Computed values

Q: What does r2SCAN+U give for LiWF6 (P-1)?
A: The volume of the unit cell is 102.9 Å³, the number of formula units Z is 1 and the volume per atom is 12.86 Å³.

Q: What does r2SCAN give for Hg4S2SeTe (Cm, no. 8)?
A: The conventional cell volume is 424.1 Å³ and the number of atoms in the cell is 16.

Q: What does r2SCAN give for SrZn2Bi2 (C2/m, no. 12)?
A: The unit cell volume is 292.4 Å³, the number of atoms in the cell is 10 and the volume per atom is 29.23 Å³.

Q: What does MS-PBEl give for HfWGe2Si2 (P4mm, no. 99)?
A: The unit cell volume (6 atoms) is 92.33 Å³ and the volume per atom is 15.39 Å³.

Q: What does PBEsol give for Ga3Al2N2Sb3 (Imm2, no. 44)?
A: The cell volume V (Z = 2) is 401.1 Å³.

Task: estimate the HSE06 result for MnAlH6 (R-3, no. 148) (remark: doubtful: it relaxed to a cell whose proportions differ from the given one's by over 8%).
Answer: volume of the unit cell (hexagonal axes, 24 atoms) 238.2 Å³

Task: estimate the r2SCAN+SOC result for LaPdSi (P-6m2, no. 187).
Answer: unit cell volume (Z = 1) 67.58 Å³ and volume per atom 22.53 Å³

Q: What does HSEsol give for Na2ZnSiTe4 (P4/nbm, no. 125)?
A: The conventional cell volume (Z = 2) is 439.2 Å³.

Task: estimate the r2SCAN result for Ba5Nb5O17 (Immm, no. 71).
Answer: unit-cell volume (54 atoms) 785.2 Å³ and volume per atom 14.54 Å³

Task: estimate the r2SCAN result for Ru2AlP (P4/mmm, no. 123).
Answer: unit cell volume 50.93 Å³, number of atoms in the cell 4 and volume per atom 12.73 Å³

Task: estimate the SCAN+rVV10 result for Pt2CoAl3 (P4/mmm, no. 123).
Answer: conventional cell volume 77.39 Å³, number of atoms in the cell 6 and volume per atom 12.90 Å³

Task: estimate the MACE-MPA-0 (machine-learned potential) result for ordered Si0.5Ge0.5 (P-6m2, no. 187).
Answer: volume of the unit cell 87.35 Å³ and number of atoms in the cell 4